Cd$_5$HgS$_4$Te$_2$ (P1) by HSE06 -> calculated smallest direct gap 1.147 eV
Au2GeSe3 (Cc) by MS2 -> calculated smallest direct gap 1.041 eV
AlBP2 (P-4m2) by r2SCAN0 -> calculated smallest direct gap 2.360 eV
HfGeO4 (I41/a), +2.4% biaxial strain in the (110) plane, other dimensions held by optB88-vdW -> calculated smallest direct gap 4.039 eV
Li4CuNCl2 (Immm) by r2SCAN+D3(BJ) -> calculated smallest direct gap 1.435 eV
InTaO$_4$ (Cmmm), +2% uniaxial strain along [100] by DD-RSH-CAM -> calculated smallest direct gap 4.892 eV
ordered HfRhSb$_{0.75}$As$_{0.25}$ (P$\bar{4}$3m) by M06-SX -> calculated smallest direct gap 1.607 eV
ordered In$_{0.5}$Al$_{0.5}$P$_{0.5}$Sb$_{0.5}$ (P$\bar{4}$m2) by WC -> calculated smallest direct gap 0.154 eV